DFT results

Calculations on TiVWC3 [P-6] with r²SCAN+SOC yield a net magnetic moment μ of 0.4 μ_B/atom. With r2SCAN meta-GGA, we obtain for Ca5P3 [P6_3/mcm] a net magnetic moment μ of 0.1 μ_B/atom. With r2SCAN meta-GGA, we obtain for La6Ge2C [P21/c] a net magnetic moment μ of 0.4 μ_B/atom. Calculations on Ti2Ta5 [I4/mmm] with r2SCAN meta-GGA yield a net magnetic moment μ of 0.0 μ_B/atom. With r²SCAN+rVV10, we obtain for CrCsP2Se7 [C2] a net magnetic moment μ of 0.0 μ_B/atom. Calculations on HfZnCu2Te4 [P-42m] with r²SCAN+rVV10 yield a net magnetic moment μ of 0.0 μ_B/atom. Calculations on Ir3CrNa4S8 [R-3m] with r2SCAN meta-GGA yield a net magnetic moment μ of 0.0 μ_B/atom. Calculations on Ru2CrMg [P4/mmm] with r2SCAN meta-GGA yield a net magnetic moment μ of 0.0 μ_B/atom. With r2SCAN meta-GGA, we obtain for Pt2CoSc3 [Cmmm] a net magnetic moment μ of 0.2 μ_B/atom. With r2SCAN meta-GGA, we obtain for Sc2TeS2 [Immm] a net magnetic moment μ of 0.0 μ_B/atom. With r²SCAN+rVV10, we obtain for C28H46Ni [P-1] a net magnetic moment μ of 0.0 μ_B/atom. Calculations on GaInMg3O6 [R3m] with r2SCAN meta-GGA yield a net magnetic moment μ of 0.0 μ_B/atom. With r2SCAN meta-GGA, we obtain for Al9Mg4KSi9O36 [P1] a net magnetic moment μ of 0.0 μ_B/atom.